We ran DFT-r2SCAN on D03 TbMg3 and found that its formation energy per atom is -0.11 eV atom⁻¹.